Calculations on SnCd6Se5Te2 (No. 160) with DFT-PBEsol yield a unit-cell volume (hexagonal axes, 42 atoms) of 1294 Å³.
With HSE03, we obtain for NbWAu8 (Cmmm) a unit-cell volume (20 atoms) of 344.7 Å³ and a volume per atom of 17.24 Å³.
With DFT-r2SCAN, we obtain for CuAu4Zn5 intermetallic (No. 123) a unit-cell volume (10 atoms) of 150.0 Å³.
Calculations on the lanthanum yttrium antimonide La3YSb4 (No. 65) with vdW-DF2 yield a unit-cell volume of 585.5 Å³, a number of formula units Z of 2 and a volume per atom of 36.59 Å³.
Calculations on Ni6S5 (Cmc21) with DFT-r2SCAN yield a unit-cell volume of 619.1 Å³ and a number of formula units Z of 4.
With DFT-r2SCAN, we obtain for calcium disulfide (No. 140) a unit-cell volume of 252.1 Å³, a number of atoms in the cell of 12 and a volume per atom of 21.01 Å³.
With r2SCAN+rVV10, we obtain for the lanthanum copper telluride LaCuTe2 (No. 62) a unit-cell volume (Z = 4) of 499.8 Å³.
With DFT-r2SCAN, we obtain for Ag8CuBi3 intermetallic (No. 156) a unit-cell volume of 253.2 Å³ and a number of atoms in the cell of 12.
With SevenNet-l3i5 (machine-learned potential), we obtain for zirconium dioxide (No. 29) a unit-cell volume (Z = 4) of 141.7 Å³.
Calculations on Pd10MgZn (C2/m) with MACE-MPA-0 (machine-learned potential) yield a unit-cell volume of 370.8 Å³ and a number of formula units Z of 2.
Calculations on silver sulphide (No. 224) with DFT (LDA) yield a unit-cell volume (6 atoms) of 148.1 Å³ and a volume per atom of 24.68 Å³.
With r2SCAN+U, we obtain for the yttrium aluminum vanadium oxide Y3Al3V2O12 (No. 230) a unit-cell volume (160 atoms) of 1813 Å³.
With DFT-PBEsol, we obtain for SrLaCuGa intermetallic (No. 216) a unit-cell volume of 405.5 Å³, a number of formula units Z of 4 and a volume per atom of 25.35 Å³.
Calculations on LiHC2O2 (No. 2) with DFT-r2SCAN yield a unit-cell volume (Z = 2) of 116.8 Å³.
With DFT-PBEsol, we obtain for the manganese iron boride MnFe3B4 (No. 25) a unit-cell volume (Z = 1) of 62.68 Å³.
Calculations on Te (C2/m) with MACE-MPA-0 (machine-learned potential) (remark: doubtful: it relaxed to a cell whose proportions differ from the given one's by over 8%) yield a unit-cell volume of 195.7 Å³, a number of atoms in the cell of 6 and a volume per atom of 32.62 Å³.
Calculations on ZrTi2Nb intermetallic (No. 225) with DFT-r2SCAN yield a unit-cell volume (Z = 4) of 307.8 Å³.
With DFT-PBEsol, we obtain for AuPd3Sn4 intermetallic (No. 12) a unit-cell volume of 324.9 Å³ and a number of formula units Z of 2.
Calculations on Sn2HfSiO8 (No. 35) with DFT-PBEsol yield a unit-cell volume of 265.9 Å³, a number of atoms in the cell of 24 and a volume per atom of 11.08 Å³.
Calculations on GaGeAsSe (R3m) with r2SCAN+rVV10 yield a unit-cell volume (hexagonal axes, 12 atoms) of 292.8 Å³.
Calculations on CoPtO3 (C2/m) with r2SCAN+U yield a unit-cell volume (20 atoms) of 214.2 Å³.
With DFT-PBEsol, we obtain for Ba4CoCuO6 (C2/m) a unit-cell volume (Z = 2) of 404.1 Å³.
With DFT-r2SCAN, we obtain for Ta3MoMn2 intermetallic (No. 123) a unit-cell volume (6 atoms) of 90.18 Å³.
With LAK, we obtain for TiCoAl2 (P4/mmm) a unit-cell volume of 55.80 Å³ and a number of atoms in the cell of 4.